tetragonal NiPt₄Cu₃ [I4/mmm]; r2SCAN meta-GGA; volume of the conventional unit cell: 214.2 Å³; number of formula units Z: 2; volume per atom: 13.39 Å³
monoclinic In₃NPAs [Cm]; DFT (PBE); volume of the unit cell: 280.5 Å³; number of atoms in the cell: 12